We ran SevenNet-l3i5 (machine-learned potential) on monoclinic N3Nb2Ta in No. 12 and found that its unit-cell volume is 266.8 Å³, its number of atoms in the cell is 24 and its volume per atom is 11.12 Å³.
When cubic In4MgO8Zn in No. 216 is calculated with SevenNet-0 (machine-learned potential), the unit-cell volume is 743.3 Å³ and the number of formula units Z is 4.
We ran DFT-r2SCAN on BaTi2Rh4Ge2 in P4/mmm and found that its unit-cell volume is 162.4 Å³ and its number of formula units Z is 1.
We ran DFT-PBE on tetragonal Mn2O4Zn in No. 141 and found that its unit-cell volume (28 atoms) is 310.5 Å³.